Calculated properties

r²SCAN+rVV10 predicts that Cu4 O4 S1 Te1 in P1 has an enthalpy of formation of -0.66 eV atom⁻¹.